Pb₃Sn₃SSe₅ (P3m1, no. 156)
functional: PET-OMat-S (machine-learned potential)
unit cell volume: 341.2 Å³
number of formula units Z: 1
volume per atom: 28.44 Å³

Ba₂PdGe (P2₁/m, no. 11)
functional: PBEsol
unit cell volume (Z = 2): 245.8 Å³
volume per atom: 30.72 Å³

Ti (Im-3m)
functional: PBE
unit cell volume: 34.56 Å³
number of atoms in the cell: 2
volume per atom: 17.28 Å³

Pb₂CrWO₆ (Fm3̄m, no. 225)
functional: PBEsol
unit cell volume (Z = 4): 482.9 Å³
volume per atom: 12.07 Å³

LaAlGe₂ (P3̄m1, no. 164)
functional: PBEsol
unit cell volume: 179.2 Å³
number of formula units Z: 2

Tl2VF5 (Cmcm)
functional: PBE+U
unit cell volume (Z = 4): 665.6 Å³
volume per atom: 20.80 Å³

WIr₂ (Pnma, no. 62)
functional: r²SCAN
unit cell volume (12 atoms): 175.6 Å³

CaCu₁₅ZnGa₁₅Te₃₂ (P1, no. 1)
functional: r²SCAN
unit cell volume (Z = 1): 1780 Å³
volume per atom: 27.82 Å³

SnSi2O6 (C222)
functional: r²SCAN
unit cell volume: 290.3 Å³
number of atoms in the cell: 18

Hf₂CSi (Pmn2₁, no. 31)
functional: PBEsol
unit cell volume: 123.8 Å³
number of formula units Z: 2
volume per atom: 15.48 Å³

MgSc2S4 (C2/m)
functional: r²SCAN
unit cell volume: 538.7 Å³
number of formula units Z: 4
volume per atom: 19.24 Å³

CoNi₄Si₁₀ (I4/mmm, no. 139)
functional: GFN1-xTB (tight binding)
unit cell volume (Z = 2): 439.7 Å³
volume per atom: 14.66 Å³

HfMo₂N₂ (Immm, no. 71)
functional: PET-MAD-S 1.6 (machine-learned potential)
unit cell volume: 119.6 Å³
number of atoms in the cell: 10

HfCu₂ (P6/mmm, no. 191)
functional: r²SCAN
unit cell volume: 44.19 Å³
number of formula units Z: 1

aluminum tantalate (AlTaO₄) (Cmmm, no. 65)
functional: PBEsol
unit cell volume (12 atoms): 124.2 Å³

Sc3BSn (Pm-3m)
functional: PBE
unit cell volume: 101.1 Å³
number of formula units Z: 1
volume per atom: 20.21 Å³

rocksalt tantalum carbide (Fm3̄m, no. 225)
functional: PBEsol
unit cell volume (8 atoms): 87.47 Å³

Cu₂GeO₂ (C2/c, no. 15)
functional: PBEsol
unit cell volume: 247.3 Å³
number of formula units Z: 4

ordered Si₂.₅Ge₀.₅C₂ (I4̄, no. 82)
functional: PET-OMat-S+D3(BJ) (machine-learned potential)
unit cell volume: 238.7 Å³
number of atoms in the cell: 20

Zr₂Ti₂PdAu (I4̄m2, no. 119)
functional: r2SCAN+SOC
unit cell volume: 446.3 Å³
number of atoms in the cell: 24
volume per atom: 18.59 Å³

ordered Ta₀.₅Nb₀.₅C (P4/mmm, no. 123)
functional: LDA
unit cell volume (4 atoms): 43.75 Å³
volume per atom: 10.94 Å³

ZnHfO₃ (R3c, no. 161)
functional: vdW-DF3-opt2
unit cell volume (hexagonal axes, 30 atoms): 349.8 Å³

BaRuP (P2₁3, no. 198)
functional: r2SCAN+rVV10
unit cell volume: 272.9 Å³
number of formula units Z: 4

MnP-type iridium monosilicide (Pnma, no. 62)
functional: LDA
unit cell volume: 111.4 Å³
number of atoms in the cell: 8

LaCuOSe (P4/nmm)
functional: PBEsol
unit cell volume (8 atoms): 139.2 Å³

Rb₂MgZnF₆ (Fm3̄m, no. 225)
functional: r²SCAN
unit cell volume: 544.4 Å³
number of atoms in the cell: 40

Sr3CaAs2H2 (Fmmm)
functional: PBE
unit cell volume (32 atoms): 830.8 Å³
volume per atom: 25.96 Å³

IrNiGeSi (Pmn2₁, no. 31)
functional: r²SCAN
unit cell volume (8 atoms): 111.3 Å³

CaAuO₂ (C2/m, no. 12)
functional: HSE06
unit cell volume (16 atoms): 226.7 Å³

CoNi₂Cu₃Sn₆ (R3̄, no. 148)
functional: r2SCAN+rVV10
unit cell volume (hexagonal axes): 627.5 Å³
number of formula units Z: 3
volume per atom: 17.43 Å³

Al₂CS (R3̄m, no. 166)
functional: PET-MAD-S 1.6 (machine-learned potential)
unit cell volume (hexagonal axes, Z = 3): 143.2 Å³

LaTaN₂ (R3̄m, no. 166)
functional: r²SCAN
unit cell volume (hexagonal axes): 161.2 Å³
number of atoms in the cell: 12
volume per atom: 13.43 Å³